Simulation summary

1. BaCuP2O7 in P-1, at 600 K: DFT (r2SCAN) lattice thermal conductivity within one 100 nm grain (a) 1.9 W/(m K), lattice thermal conductivity within one 100 nm grain (b) 0.65 W/(m K), lattice thermal conductivity within one 100 nm grain (c) 0.99 W/(m K)
2. NaMnCrF6 in P321, at 300 K: r2SCAN+U lattice thermal conductivity within one 100 nm grain (a) 1.9 W/(m K), lattice thermal conductivity within one 100 nm grain (b) 1.9 W/(m K), lattice thermal conductivity within one 100 nm grain (c) 1.5 W/(m K)
3. monoclinic In4S2Se3 in #12, temp. 300 K: r2SCAN+rVV10 (remark: metallic, and in good metals electrons carry most of the heat; the lattice part leaves out scattering by electrons, so may be too high) lattice thermal conductivity within one 100 nm grain (a) 0.99 W/(m K), lattice thermal conductivity within one 100 nm grain (b) 1.7 W/(m K), lattice thermal conductivity within one 100 nm grain (c) 0.84 W/(m K)
4. rhombohedral sodium mercury arsenide (Na4HgAs2) in #166, temp. 300 K: r2SCAN+rVV10 lattice thermal conductivity within one 100 nm grain (a) 1.5 W/(m K), lattice thermal conductivity within one 100 nm grain (b) 1.5 W/(m K), lattice thermal conductivity within one 100 nm grain (c) 1.2 W/(m K)
5. In2Te5(I), temp. 300 K: r2SCAN+rVV10 lattice thermal conductivity within one 100 nm grain (a) 2.3 W/(m K), lattice thermal conductivity within one 100 nm grain (b) 0.54 W/(m K), lattice thermal conductivity within one 100 nm grain (c) 0.33 W/(m K)
6. monoclinic rubidium cerium scandium sulfide (Rb2CeSc2S6) in #12, temp. 300 K: r2SCAN+rVV10 lattice thermal conductivity within one 100 nm grain (a) 1.9 W/(m K), lattice thermal conductivity within one 100 nm grain (b) 1.9 W/(m K), lattice thermal conductivity within one 100 nm grain (c) 1.1 W/(m K)
7. hexagonal lanthanum copper tin selenide (La3CuSnSe7) in #173, temp. 300 K: r2SCAN+rVV10 lattice thermal conductivity within one 100 nm grain (a) 0.83 W/(m K), lattice thermal conductivity within one 100 nm grain (b) 0.83 W/(m K), lattice thermal conductivity within one 100 nm grain (c) 0.99 W/(m K)
8. monoclinic Al2MnS2Se2 in #5, temp. 300 K: DFT (r2SCAN) lattice thermal conductivity within one 100 nm grain (a) 3.5 W/(m K), lattice thermal conductivity within one 100 nm grain (b) 4.3 W/(m K), lattice thermal conductivity within one 100 nm grain (c) 3.6 W/(m K)
9. rhombohedral ordered Mg0.8Hg0.2S in #160, temp. 300 K: DFT (r2SCAN) lattice thermal conductivity within one 100 nm grain (a) 7.4 W/(m K), lattice thermal conductivity within one 100 nm grain (b) 7.4 W/(m K), lattice thermal conductivity within one 100 nm grain (c) 0.69 W/(m K)
10. rhombohedral zinc scandium gallium oxide (Zn3ScGaO6) in #160, temp. 600 K: DFT (r2SCAN) lattice thermal conductivity within one 100 nm grain (a) 7.7 W/(m K), lattice thermal conductivity within one 100 nm grain (b) 7.7 W/(m K), lattice thermal conductivity within one 100 nm grain (c) 2.8 W/(m K)
11. Er3CrS6 in Pnnm, at 600 K: DFT (r2SCAN) lattice thermal conductivity within one 100 nm grain (a) 0.70 W/(m K), lattice thermal conductivity within one 100 nm grain (b) 0.79 W/(m K), lattice thermal conductivity within one 100 nm grain (c) 2.1 W/(m K)
12. monoclinic ClHoMoO4 in #12, temp. 300 K: DFT (r2SCAN) lattice thermal conductivity within one 100 nm grain (a) 1.6 W/(m K), lattice thermal conductivity within one 100 nm grain (b) 1.5 W/(m K), lattice thermal conductivity within one 100 nm grain (c) 1.8 W/(m K)
13. tetragonal Ga2GeMgN4 in #121, temp. 600 K: DFT (r2SCAN) lattice thermal conductivity within one 100 nm grain (a) 17 W/(m K), lattice thermal conductivity within one 100 nm grain (b) 17 W/(m K), lattice thermal conductivity within one 100 nm grain (c) 18 W/(m K)
14. Na2Li2B2O5 in Cmcm, at 300 K: DFT (r2SCAN) lattice thermal conductivity within one 100 nm grain (b) 1.9 W/(m K), lattice thermal conductivity within one 100 nm grain (c) 2.0 W/(m K)
15. monoclinic potassium bismuth scandium telluride (K2BiScTe4) in #10, temp. 300 K: r2SCAN+rVV10 lattice thermal conductivity within one 100 nm grain (a) 1.5 W/(m K), lattice thermal conductivity within one 100 nm grain (b) 1.9 W/(m K), lattice thermal conductivity within one 100 nm grain (c) 1.1 W/(m K)
16. orthorhombic GeLu2O5 in #62, temp. 300 K: DFT (r2SCAN) lattice thermal conductivity within one 100 nm grain (a) 3.5 W/(m K), lattice thermal conductivity within one 100 nm grain (b) 6.7 W/(m K), lattice thermal conductivity within one 100 nm grain (c) 3.6 W/(m K)
17. Na2HPO4 in P21/c, at 300 K: DFT (r2SCAN) lattice thermal conductivity within one 100 nm grain (a) 1.1 W/(m K), lattice thermal conductivity within one 100 nm grain (b) 1.9 W/(m K), lattice thermal conductivity within one 100 nm grain (c) 1.1 W/(m K)
18. orthorhombic calcium aluminum oxide (Ca2Al2O5) in #69, temp. 300 K: DFT (r2SCAN) lattice thermal conductivity within one 100 nm grain (a) 4.3 W/(m K), lattice thermal conductivity within one 100 nm grain (b) 3.6 W/(m K), lattice thermal conductivity within one 100 nm grain (c) 4.0 W/(m K)
19. orthorhombic Mn2O4SeSr2 in #62, temp. 600 K: DFT (r2SCAN) lattice thermal conductivity within one 100 nm grain (a) 1.9 W/(m K), lattice thermal conductivity within one 100 nm grain (b) 1.5 W/(m K), lattice thermal conductivity within one 100 nm grain (c) 1.1 W/(m K)
20. CrO(OH) in Pmn21, at 600 K: r2SCAN+U lattice thermal conductivity within one 100 nm grain (a) 17 W/(m K), lattice thermal conductivity within one 100 nm grain (b) 11 W/(m K), lattice thermal conductivity within one 100 nm grain (c) 13 W/(m K)
21. La2CoFeO6 in R-3, at 600 K: r2SCAN+U lattice thermal conductivity within one 100 nm grain (a) 1.7 W/(m K), lattice thermal conductivity within one 100 nm grain (b) 1.7 W/(m K), lattice thermal conductivity within one 100 nm grain (c) 1.8 W/(m K)
22. orthorhombic Si2Te in #63, temp. 300 K: r2SCAN+rVV10 lattice thermal conductivity within one 100 nm grain (a) 17 W/(m K), lattice thermal conductivity within one 100 nm grain (b) 0.66 W/(m K), lattice thermal conductivity within one 100 nm grain (c) 11 W/(m K)
23. monoclinic strontium zinc bismuth nitride (Sr2ZnBiN) in #11, temp. 300 K: r2SCAN+rVV10 lattice thermal conductivity within one 100 nm grain (a) 1.4 W/(m K), lattice thermal conductivity within one 100 nm grain (b) 2.0 W/(m K), lattice thermal conductivity within one 100 nm grain (c) 0.96 W/(m K)
24. hexagonal BNd3O9W in #173, temp. 600 K: DFT (r2SCAN) lattice thermal conductivity within one 100 nm grain (a) 1.4 W/(m K), lattice thermal conductivity within one 100 nm grain (b) 1.4 W/(m K), lattice thermal conductivity within one 100 nm grain (c) 1.5 W/(m K)